Computed values

Q: What does r2SCAN+U give for MnBr2 (space group C2/m)?
A: The atomic volume is 27.7 Å³/atom.

Task: estimate the RPBE result for AlCu3 (space group P-6m2) (at the lattice parameters of NiCu3).
Answer: near-Fermi-level density of states (DOS, window half-width ≈ 0.2 eV) 0.257 states/eV per atom and average electron speed at the Fermi level 8.137 10⁵ m/s

Task: estimate the r²SCAN result for ordered Sn0.5Si0.5O2 (space group I41/amd).
Answer: bulk modulus B 225 GPa

Q: What does HSE06@PBE give for a (010)-oriented ordered Ge0.5Si0.5O2 surface (space group Cmmm) (thickness t = 15.3 Å)?
A: The calculated VBM–CBM gap is 4.19 eV.

Q: What does PBEsol give for KYbO2 (space group R-3m)?
A: The energy to promote an f electron to empty band states (Hubbard-I limit) is 7.0 eV.

Q: What does LAK give for K2P3 (space group Fmmm)?
A: The density is 1.99 g/cc and the decomposition energy ΔEd (compound minus competing phases) is -42 meV per atom.

Task: estimate the r²SCAN result for BaErCuS3 (space group Cmcm).
Answer: density 5.66 g/cc and decomposition energy ΔEd (compound minus competing phases) -73 meV per atom

Task: estimate the MACE-MPA-0+D3(BJ) (machine-learned potential) result for Ba2TiSiO6 (space group Fm-3m).
Answer: minimum optical phonon frequency ω_min at the Γ point (imaginary modes negative) 123.8 cm⁻¹

Task: estimate the r²SCAN result for zinc-blende MnSe (space group F-43m).
Answer: formation energy -0.94 eV atom⁻¹
Measurements on MnSe (Fm-3m) find a formation enthalpy of -154.9 kJ/mol.

Task: estimate the r²SCAN result for Ba2IrAl (space group R3m).
Answer: formation energy -0.43 eV atom⁻¹

Q: What does HSE06 give for delafossite CuRhO2 (space group R-3m) (+0.8% biaxial strain in the (0001) plane)?
A: The calculated Eg^dir is 3.047 eV.

Task: estimate the r²SCAN result for Mg3WN4 (space group Pmn21).
Answer: atomic volume 12.8 Å³/atom